Calculated properties

Crystal  Space group  Functional  Result
In3Ga3P4Sb2  Cm, monoclinic  DFT-PBEsol  unit-cell volume 606.9 Å³; number of atoms in the cell 24
C  R-3m  DFT (LDA)  unit-cell volume (hexagonal axes) 105.1 Å³; number of atoms in the cell 12
CaRu2Zn3  P6/mmm, hexagonal  DFT-r2SCAN  unit-cell volume (6 atoms) 99.42 Å³
Sc5N3S3  Cm, monoclinic  DFT-r2SCAN  unit-cell volume 342.8 Å³; number of atoms in the cell 22
CdAlSbTe  Cc  r2SCAN+rVV10  unit-cell volume (16 atoms) 506.9 Å³; volume per atom 31.68 Å³
Nb3O  R-3c, rhombohedral  DFT-r2SCAN  unit-cell volume (hexagonal axes) 357.1 Å³; number of atoms in the cell 24; volume per atom 14.88 Å³
TiIr2Sn  I4/mmm, tetragonal  PET-MAD-S 1.6 (machine-learned potential)  unit-cell volume 126.3 Å³; number of formula units Z 2; volume per atom 15.79 Å³
Ag2SiSe3  P21/c, monoclinic  DFT-HSE06  unit-cell volume 598.9 Å³; number of atoms in the cell 24; volume per atom 24.95 Å³
hcp magnesium  P63/mmc, hexagonal  DFT-r2SCAN  unit-cell volume 45.18 Å³; number of atoms in the cell 2; volume per atom 22.59 Å³
bismuth selenide  P-421c, tetragonal  DFT-PBEsol  unit-cell volume (Z = 4) 619.2 Å³; volume per atom 30.96 Å³
silver  -  DFT-PBE  unit-cell volume (4 atoms) 71.27 Å³
BaZn(CO3)2  R-3, rhombohedral  DFT-r2SCAN  unit-cell volume (hexagonal axes) 372.0 Å³; number of atoms in the cell 30; volume per atom 12.40 Å³
PbSi4C  Imm2, orthorhombic  DFT (LDA)  unit-cell volume 224.8 Å³; number of atoms in the cell 12; volume per atom 18.73 Å³
AgCuSn  Pmc21  PET-OMat-S (machine-learned potential)  unit-cell volume 114.1 Å³; number of formula units Z 2
Hf13N12Te12  P2/m, monoclinic  DFT-r2SCAN  unit-cell volume 735.9 Å³; number of atoms in the cell 37
Be2Zn2STe3  Pmm2  DFT-r2SCAN  unit-cell volume 185.8 Å³; number of formula units Z 1
A15 V3As  -  PET-OMAD-S (machine-learned potential)  unit-cell volume (8 atoms) 102.3 Å³; volume per atom 12.79 Å³
LuCd4O(BO3)3  Cm  BEEF-vdW  unit-cell volume (Z = 2) 443.5 Å³; volume per atom 12.32 Å³
Bi4Se3Te3  P2/m, monoclinic  DFT (LDA)  unit-cell volume (10 atoms) 306.6 Å³
Sr3CaSb4N4  Cm, monoclinic  PET-OMAD-S (machine-learned potential)  unit-cell volume (24 atoms) 541.5 Å³; volume per atom 22.56 Å³
Mg12As6BiP  R-3m  DFT-PBEsol  unit-cell volume (hexagonal axes) 1440 Å³; number of atoms in the cell 60
RbIn4  I4/mmm, tetragonal  r2SCAN+rVV10  unit-cell volume 301.8 Å³; number of atoms in the cell 10; volume per atom 30.18 Å³
RuCo4Ni  Amm2, orthorhombic  SevenNet-l3i5 (machine-learned potential)  unit-cell volume 134.4 Å³; number of atoms in the cell 12; volume per atom 11.20 Å³
Hf2CoP  Amm2, orthorhombic  SevenNet-0 (machine-learned potential)  unit-cell volume (Z = 2) 129.7 Å³